Calculated properties

crystal & symmetry & functional & result \\
\hline
Fe2Sb & P4/nmm & N12 & volume of the unit cell 87.05 Å³; number of atoms in the cell 6 \\
Ba2NI & R-3m & r²SCAN & conventional cell volume (hexagonal axes) 382.7 Å³; number of formula units Z 3; volume per atom 31.89 Å³ \\
InSbSe3 & R3m & DFT-LDA & unit cell volume (hexagonal axes) 380.8 Å³; number of formula units Z 3; volume per atom 25.39 Å³ \\
CuSnZn2O4 & C2/m & GGA-PBE & unit cell volume 213.1 Å³; number of formula units Z 2 \\
BaCaGeS4 & P21/m & PET-MAD-S 1.6 (machine-learned potential) & unit-cell volume (Z = 2) 360.4 Å³; volume per atom 25.74 Å³ \\
RhPtZnIn & Pmmm & PET-MAD-S 1.6 (machine-learned potential) & unit cell volume 61.54 Å³; number of atoms in the cell 4; volume per atom 15.38 Å³ \\
Cd2HgZnSe4 & Imm2 & HSE & volume of the unit cell 882.9 Å³; number of atoms in the cell 32 \\
BiSbSeTe2 & R-3m & r2SCAN+D4 & unit-cell volume (hexagonal axes, 30 atoms) 965.4 Å³ \\
MgHgCd & I4mm & r²SCAN & conventional cell volume 127.9 Å³; number of atoms in the cell 6 \\
W2NbCrN4 & P3m1 & PET-OMat-S (machine-learned potential) & cell volume V 161.3 Å³; number of atoms in the cell 16 \\
ScGa2AlN4 & Pm & DFT-LDA & volume of the unit cell 92.39 Å³; number of formula units Z 1 \\
In8BiAs7 & F-43m & r2SCAN+rVV10 & unit-cell volume 1872 Å³; number of formula units Z 4; volume per atom 29.25 Å³ \\
Ba2ZnO2ClBr & I4mm & r²SCAN & unit-cell volume (Z = 2) 300.5 Å³; volume per atom 21.47 Å³ \\
C12H17NO6 & P21 & r2SCAN+rVV10 & volume of the conventional unit cell 601.9 Å³; number of atoms in the cell 72 \\
Ca2CdTeO6 & R3 & HSE & unit cell volume (hexagonal axes, 30 atoms) 397.0 Å³ \\
BaGeO3 & P-1 & r2SCAN+rVV10 & conventional cell volume 513.0 Å³; number of atoms in the cell 30 \\